Q: What does r2SCAN+rVV10 give for AgInTeSe (space group Cc) (at 300 K)?
A: The grain-interior phonon thermal conductivity parallel to a at 100 nm grain size is 0.67 W m-1 K-1, the lattice contribution to the thermal conductivity along b within one grain of size 100 nm is 0.63 W m-1 K-1 and the grain-interior phonon thermal conductivity parallel to c at 100 nm grain size is 0.74 W m-1 K-1.

Q: What does r2SCAN meta-GGA give for VScLa2S6 (space group P21/c) (absolute temperature 600 K)?
A: The grain-interior phonon thermal conductivity parallel to a at 100 nm grain size is 0.99 W m-1 K-1, the lattice contribution to the thermal conductivity along b within one grain of size 100 nm is 1.2 W m-1 K-1 and the grain-interior phonon thermal conductivity parallel to c at 100 nm grain size is 1.4 W m-1 K-1.

Q: What does r2SCAN+rVV10 give for MgCu2SiTe3S (space group Cm) (absolute temperature 600 K)?
A: The grain-interior phonon thermal conductivity parallel to a at 100 nm grain size is 1.6 W m-1 K-1, the lattice contribution to the thermal conductivity along b within one grain of size 100 nm is 1.3 W m-1 K-1 and the grain-interior phonon thermal conductivity parallel to c at 100 nm grain size is 1.3 W m-1 K-1.

Q: What does r2SCAN meta-GGA give for magnesium selenate (space group Cmce) (absolute temperature 300 K)?
A: The grain-interior phonon thermal conductivity parallel to a at 100 nm grain size is 2.0 W m-1 K-1, the lattice contribution to the thermal conductivity along b within one grain of size 100 nm is 1.9 W m-1 K-1 and the grain-interior phonon thermal conductivity parallel to c at 100 nm grain size is 2.0 W m-1 K-1.

Task: estimate the r2SCAN+rVV10 result for Ga2Ca2O2Se3 (space group P-3m1) (absolute temperature 300 K).
Answer: grain-interior phonon thermal conductivity parallel to a at 100 nm grain size 6.8 W m-1 K-1, lattice contribution to the thermal conductivity along b within one grain of size 100 nm 6.8 W m-1 K-1 and grain-interior phonon thermal conductivity parallel to c at 100 nm grain size 0.53 W m-1 K-1

Task: estimate the r2SCAN meta-GGA result for CaSnO2S (space group P4mm) (at 300 K).
Answer: grain-interior phonon thermal conductivity parallel to a at 100 nm grain size 10 W m-1 K-1, lattice contribution to the thermal conductivity along b within one grain of size 100 nm 10 W m-1 K-1 and grain-interior phonon thermal conductivity parallel to c at 100 nm grain size 4.2 W m-1 K-1

Q: What does r2SCAN meta-GGA give for Li2B3O4F3 (space group P212121) (absolute temperature 300 K)?
A: The grain-interior phonon thermal conductivity parallel to a at 100 nm grain size is 0.87 W m-1 K-1, the lattice contribution to the thermal conductivity along b within one grain of size 100 nm is 1.8 W m-1 K-1 and the grain-interior phonon thermal conductivity parallel to c at 100 nm grain size is 0.98 W m-1 K-1.

Q: What does r2SCAN meta-GGA give for Na2Cr2TiS6 (space group C2/m) (at 300 K)?
A: The grain-interior phonon thermal conductivity parallel to a at 100 nm grain size is 3.4 W m-1 K-1, the lattice contribution to the thermal conductivity along b within one grain of size 100 nm is 3.0 W m-1 K-1 and the grain-interior phonon thermal conductivity parallel to c at 100 nm grain size is 1.3 W m-1 K-1.

Task: estimate the r2SCAN+U result for CoBiSbO6 (space group P42nm) (absolute temperature 600 K).
Answer: grain-interior phonon thermal conductivity parallel to a at 100 nm grain size 4.6 W m-1 K-1, lattice contribution to the thermal conductivity along b within one grain of size 100 nm 4.6 W m-1 K-1 and grain-interior phonon thermal conductivity parallel to c at 100 nm grain size 4.2 W m-1 K-1

Task: estimate the r2SCAN meta-GGA result for Zn2BaSi2O7 (space group Cmcm) (absolute temperature 300 K).
Answer: grain-interior phonon thermal conductivity parallel to a at 100 nm grain size 2.4 W m-1 K-1, lattice contribution to the thermal conductivity along b within one grain of size 100 nm 1.5 W m-1 K-1 and grain-interior phonon thermal conductivity parallel to c at 100 nm grain size 2.2 W m-1 K-1

Q: What does r2SCAN+U give for Fe14O15 (space group P-1) (at 300 K)?
A: The grain-interior phonon thermal conductivity parallel to a at 100 nm grain size is 4.0 W m-1 K-1, the lattice contribution to the thermal conductivity along b within one grain of size 100 nm is 4.2 W m-1 K-1 and the grain-interior phonon thermal conductivity parallel to c at 100 nm grain size is 3.9 W m-1 K-1.

Task: estimate the r2SCAN meta-GGA result for Li2BaSiS4 (space group I-42m) (at 600 K).
Answer: grain-interior phonon thermal conductivity parallel to a at 100 nm grain size 1.3 W m-1 K-1, lattice contribution to the thermal conductivity along b within one grain of size 100 nm 1.3 W m-1 K-1 and grain-interior phonon thermal conductivity parallel to c at 100 nm grain size 1.1 W m-1 K-1

Q: What does r2SCAN meta-GGA give for maleevite (BaSi2B2O8) (absolute temperature 300 K)?
A: The grain-interior phonon thermal conductivity parallel to a at 100 nm grain size is 2.5 W m-1 K-1, the lattice contribution to the thermal conductivity along b within one grain of size 100 nm is 4.1 W m-1 K-1 and the grain-interior phonon thermal conductivity parallel to c at 100 nm grain size is 3.0 W m-1 K-1.

Task: estimate the r2SCAN meta-GGA result for CuMgLaP2 (space group P3m1) (absolute temperature 300 K).
Answer: grain-interior phonon thermal conductivity parallel to a at 100 nm grain size 2.1 W m-1 K-1, lattice contribution to the thermal conductivity along b within one grain of size 100 nm 2.1 W m-1 K-1 and grain-interior phonon thermal conductivity parallel to c at 100 nm grain size 0.96 W m-1 K-1

Q: What does r2SCAN+U give for MnSrBaO4 (space group I4mm) (absolute temperature 600 K)?
A: The grain-interior phonon thermal conductivity parallel to a at 100 nm grain size is 3.3 W m-1 K-1, the lattice contribution to the thermal conductivity along b within one grain of size 100 nm is 3.3 W m-1 K-1 and the grain-interior phonon thermal conductivity parallel to c at 100 nm grain size is 1.4 W m-1 K-1.

Task: estimate the r2SCAN+rVV10 result for HgCu2SiTe2Se2 (space group C2) (absolute temperature 300 K).
Answer: grain-interior phonon thermal conductivity parallel to a at 100 nm grain size 0.84 W m-1 K-1, lattice contribution to the thermal conductivity along b within one grain of size 100 nm 1.0 W m-1 K-1 and grain-interior phonon thermal conductivity parallel to c at 100 nm grain size 1.0 W m-1 K-1

Q: What does r2SCAN meta-GGA give for PtCa2O4 (space group Pbam) (absolute temperature 300 K)?
A: The grain-interior phonon thermal conductivity parallel to a at 100 nm grain size is 5.8 W m-1 K-1, the lattice contribution to the thermal conductivity along b within one grain of size 100 nm is 5.2 W m-1 K-1 and the grain-interior phonon thermal conductivity parallel to c at 100 nm grain size is 19 W m-1 K-1.

Q: What does r2SCAN meta-GGA give for Zr3InF15 (space group R-3c) (absolute temperature 300 K)?
A: The grain-interior phonon thermal conductivity parallel to a at 100 nm grain size is 2.2 W m-1 K-1, the lattice contribution to the thermal conductivity along b within one grain of size 100 nm is 2.2 W m-1 K-1 and the grain-interior phonon thermal conductivity parallel to c at 100 nm grain size is 3.0 W m-1 K-1.

Q: What does r2SCAN+rVV10 give for InScS3 (space group Cmc21) (absolute temperature 600 K)?
A: The grain-interior phonon thermal conductivity parallel to a at 100 nm grain size is 2.8 W m-1 K-1, the lattice contribution to the thermal conductivity along b within one grain of size 100 nm is 0.45 W m-1 K-1 and the grain-interior phonon thermal conductivity parallel to c at 100 nm grain size is 2.0 W m-1 K-1.

Q: What does r2SCAN meta-GGA give for arsenopyrite-type rhodium diphosphide (space group P21/c) (absolute temperature 300 K)?
A: The grain-interior phonon thermal conductivity parallel to a at 100 nm grain size is 16 W m-1 K-1, the lattice contribution to the thermal conductivity along b within one grain of size 100 nm is 20 W m-1 K-1 and the grain-interior phonon thermal conductivity parallel to c at 100 nm grain size is 19 W m-1 K-1.

Q: What does r2SCAN+rVV10 give for AlGaBaTe4 (space group P4/nbm) (absolute temperature 300 K)?
A: The grain-interior phonon thermal conductivity parallel to a at 100 nm grain size is 1.0 W m-1 K-1, the lattice contribution to the thermal conductivity along b within one grain of size 100 nm is 1.0 W m-1 K-1 and the grain-interior phonon thermal conductivity parallel to c at 100 nm grain size is 1.6 W m-1 K-1.

Q: What does r2SCAN+U give for NiMgF4 (space group I41md) (absolute temperature 300 K)?
A: The grain-interior phonon thermal conductivity parallel to a at 100 nm grain size is 9.0 W m-1 K-1, the lattice contribution to the thermal conductivity along b within one grain of size 100 nm is 9.0 W m-1 K-1 and the grain-interior phonon thermal conductivity parallel to c at 100 nm grain size is 12 W m-1 K-1.

Q: What does r2SCAN+rVV10 give for Fe2BaSe3 (space group Pm) (absolute temperature 300 K)?
A: The grain-interior phonon thermal conductivity parallel to a at 100 nm grain size is 0.28 W m-1 K-1, the lattice contribution to the thermal conductivity along b within one grain of size 100 nm is 0.77 W m-1 K-1 and the grain-interior phonon thermal conductivity parallel to c at 100 nm grain size is 0.32 W m-1 K-1.

Q: What does r2SCAN+rVV10 give for aluminium monoselenide (space group C2/m) (absolute temperature 600 K)?
A: The grain-interior phonon thermal conductivity parallel to a at 100 nm grain size is 0.75 W m-1 K-1, the lattice contribution to the thermal conductivity along b within one grain of size 100 nm is 5.5 W m-1 K-1 and the grain-interior phonon thermal conductivity parallel to c at 100 nm grain size is 1.0 W m-1 K-1.

Task: estimate the r2SCAN meta-GGA result for AgGeO5As (space group C2/c) (absolute temperature 300 K).
Answer: grain-interior phonon thermal conductivity parallel to a at 100 nm grain size 2.7 W m-1 K-1, lattice contribution to the thermal conductivity along b within one grain of size 100 nm 2.5 W m-1 K-1 and grain-interior phonon thermal conductivity parallel to c at 100 nm grain size 3.0 W m-1 K-1

Q: What does r2SCAN meta-GGA give for magnesium fluosilicate (space group R-3) (absolute temperature 600 K)?
A: The grain-interior phonon thermal conductivity parallel to a at 100 nm grain size is 2.7 W m-1 K-1, the lattice contribution to the thermal conductivity along b within one grain of size 100 nm is 2.7 W m-1 K-1 and the grain-interior phonon thermal conductivity parallel to c at 100 nm grain size is 3.4 W m-1 K-1.

Task: estimate the r2SCAN meta-GGA result for Cu3Ba2O5 (space group Cmmm) (absolute temperature 600 K).
Answer: grain-interior phonon thermal conductivity parallel to a at 100 nm grain size 2.9 W m-1 K-1, lattice contribution to the thermal conductivity along b within one grain of size 100 nm 2.0 W m-1 K-1 and grain-interior phonon thermal conductivity parallel to c at 100 nm grain size 1.3 W m-1 K-1

Q: What does r2SCAN meta-GGA give for ZrCe2Ca3N6 (space group C2/m) (absolute temperature 600 K)?
A: The grain-interior phonon thermal conductivity parallel to a at 100 nm grain size is 2.8 W m-1 K-1, the lattice contribution to the thermal conductivity along b within one grain of size 100 nm is 2.7 W m-1 K-1 and the grain-interior phonon thermal conductivity parallel to c at 100 nm grain size is 2.0 W m-1 K-1.

Q: What does r2SCAN+U give for Mn9Zn3O16 (space group P-4m2) (absolute temperature 300 K)?
A: The grain-interior phonon thermal conductivity parallel to a at 100 nm grain size is 10 W m-1 K-1, the lattice contribution to the thermal conductivity along b within one grain of size 100 nm is 10 W m-1 K-1 and the grain-interior phonon thermal conductivity parallel to c at 100 nm grain size is 4.6 W m-1 K-1.

Q: What does r2SCAN+U give for FeAs2O6 (space group C2/m) (at 300 K)?
A: The grain-interior phonon thermal conductivity parallel to a at 100 nm grain size is 14 W m-1 K-1, the lattice contribution to the thermal conductivity along b within one grain of size 100 nm is 13 W m-1 K-1 and the grain-interior phonon thermal conductivity parallel to c at 100 nm grain size is 5.7 W m-1 K-1.

Task: estimate the r2SCAN meta-GGA result for AlYCO (space group P63mc) (absolute temperature 300 K).
Answer: grain-interior phonon thermal conductivity parallel to a at 100 nm grain size 11 W m-1 K-1, lattice contribution to the thermal conductivity along b within one grain of size 100 nm 11 W m-1 K-1 and grain-interior phonon thermal conductivity parallel to c at 100 nm grain size 8.2 W m-1 K-1

Q: What does r2SCAN+U give for PdNi2F6 (space group P-31m) (absolute temperature 600 K)?
A: The grain-interior phonon thermal conductivity parallel to a at 100 nm grain size is 3.8 W m-1 K-1, the lattice contribution to the thermal conductivity along b within one grain of size 100 nm is 3.8 W m-1 K-1 and the grain-interior phonon thermal conductivity parallel to c at 100 nm grain size is 3.1 W m-1 K-1.